Computed values

compound & symmetry & method & result \\
\hline
LiBaCuS$_{2}$ & P4/nmm & r²SCAN+rVV10 & unit-cell volume (10 atoms) 193.6 Å³ \\
apatite calcium fluoride phosphate & - & r2SCAN & cell volume V 521.6 Å³; number of formula units Z 2 \\
potassium nitrite (KNO$_{2}$) & Imm2 & GAM & unit cell volume 151.2 Å³; number of formula units Z 2; volume per atom 18.90 Å³ \\
hafnium germanate (HfGeO$_{4}$) & P2/c & PBEsol & volume of the conventional unit cell 145.2 Å³; number of formula units Z 2; volume per atom 12.10 Å³ \\
Ir$_{4}$Mg$_{3}$In$_{5}$ & P$\bar{4}$3m & OFR2 & volume of the unit cell (12 atoms) 245.3 Å³ \\
LuInP2O8 & I-4m2 & LDA & unit cell volume 263.0 Å³; number of formula units Z 2 \\
W$_{5}$B$_{21}$ & P6$_{3}$/m & BEEF-vdW & volume of the unit cell (52 atoms) 446.7 Å³ \\
Pt$_{2}$AuAl & P4/mmm & r²SCAN+rVV10 & volume of the unit cell (4 atoms) 60.52 Å³; volume per atom 15.13 Å³ \\
Hg$_{3}$SeS$_{2}$ & Cc & vdW-DF-cx & cell volume 644.4 Å³; number of atoms in the cell 24; volume per atom 26.85 Å³ \\
beta-silver telluride & P2$_{1}$/c & MACE-MPA-0 (machine-learned potential) & volume of the unit cell 282.4 Å³; number of atoms in the cell 12 \\
InSbSTe2 & R3m & r²SCAN+rVV10 & volume of the conventional unit cell (hexagonal axes, Z = 3) 436.6 Å³ \\
silicon diselenide (SiSe$_{2}$) & P6$_{3}$/mmc & PBEsol+D3(BJ) & unit cell volume (Z = 2) 113.4 Å³ \\
Pb$_{3}$GeS$_{2}$Se$_{2}$ & Cmmm & PBEsol & volume of the conventional unit cell (16 atoms) 405.9 Å³ \\
Cu$_{2}$AlSnSe$_{4}$ & I$\bar{4}$2m & r2SCAN & unit cell volume 381.1 Å³; number of formula units Z 2 \\
SnZnSe$_{2}$ & Cm & PBEsol & unit cell volume (Z = 4) 431.8 Å³ \\
Y$_{3}$AlO$_{6}$ & Cm & PBE & unit cell volume 297.1 Å³; number of atoms in the cell 20 \\
ScCu$_{6}$Si$_{2}$ & P4/mmm & r2SCAN & conventional cell volume 118.7 Å³; number of atoms in the cell 9 \\
Ca$_{2}$MgPd$_{2}$ & C2/m & PBEsol & unit cell volume 220.5 Å³; number of formula units Z 2; volume per atom 22.05 Å³ \\
ScTaO4 & Pbcn & MACE-MPA-0 (machine-learned potential) & unit cell volume (Z = 4) 283.4 Å³ \\
Ti2MoAu2 & Cmmm & r2SCAN & cell volume 172.2 Å³; number of atoms in the cell 10 \\
inverse perovskite Ba$_{3}$PbO & - & HSE06 & unit-cell volume (Z = 1) 165.0 Å³ \\
NbSe & Cmcm & r2SCAN & unit cell volume 142.5 Å³; number of atoms in the cell 8 \\
RbLiRuF$_{6}$ & P312 & r2SCAN & unit-cell volume 147.0 Å³; number of formula units Z 1 \\
PtFe3 & R-3m & SevenNet-l3i5 (machine-learned potential) & unit-cell volume (hexagonal axes) 159.0 Å³; number of atoms in the cell 12; volume per atom 13.25 Å³ \\